compound & space group & case & functional & first bright exciton energy (based on the HSE06 gap) [eV] \\
\hline
K₂TiO₃ & Cmcm, No. 63 & gap: HSE06 & the Bethe-Salpeter equation (on r2SCAN's bands, from HSE06's gap) & 3.54 \\